Ba2CaAg3Bi4 (space group P-4m2) / r2SCAN+rVV10 / mean Bader charge (Ba): 1.32 e / mean Bader charge (Ca): 1.34 e / mean Bader charge (Ag): -0.32 e / mean Bader charge (Bi): -0.75 e
MgFeTi4O10 (space group No. 38) / r2SCAN+U / mean Bader charge (Mg): 1.77 e / mean Bader charge (Fe): 1.52 e / mean Bader charge (Ti): 2.38 e / mean Bader charge (O): -1.28 e
AuIn2Se4 (space group No. 82) / r2SCAN+rVV10 / mean Bader charge (Au): 0.04 e / mean Bader charge (In): 1.09 e / mean Bader charge (Se): -0.56 e
YZrFe10 (space group Pmmm) / r2SCAN / mean Bader charge (Y): 1.65 e / mean Bader charge (Zr): 1.61 e / mean Bader charge (Fe): -0.33 e
Rb4(O2)Br3 (space group C2/c) / r2SCAN+rVV10 / mean Bader charge (Rb): 0.85 e / mean Bader charge (O): -0.45 e / mean Bader charge (Br): -0.83 e
KAg3O2 (space group Ibam) / r2SCAN / mean Bader charge (K): 0.80 e / mean Bader charge (Ag): 0.45 e / mean Bader charge (O): -1.08 e
CaOBr2 (space group Cm) / r2SCAN / mean Bader charge (Ca): 1.59 e / mean Bader charge (O): -1.08 e / mean Bader charge (Br): -0.26 e
SrPtRhO6 (space group No. 149) / r2SCAN / mean Bader charge (Sr): 1.71 e / mean Bader charge (Pt): 1.81 e / mean Bader charge (Rh): 1.85 e / mean Bader charge (O): -0.90 e
CaZnSn (space group Pnma) / r2SCAN / mean Bader charge (Ca): 1.36 e / mean Bader charge (Zn): -0.21 e / mean Bader charge (Sn): -1.15 e
KScF4 (potassium scandium tetrafluoride) (space group No. 12) / r2SCAN / mean Bader charge (K): 0.91 e / mean Bader charge (Sc): 2.25 e / mean Bader charge (F): -0.79 e
Sr3Cu4Ga2 (space group No. 12) / r2SCAN / mean Bader charge (Sr): 1.28 e / mean Bader charge (Cu): -0.64 e / mean Bader charge (Ga): -0.64 e
CsMg2P3O10 (space group No. 60) / r2SCAN / mean Bader charge (Cs): 0.93 e / mean Bader charge (Mg): 1.78 e / mean Bader charge (P): 3.88 e / mean Bader charge (O): -1.61 e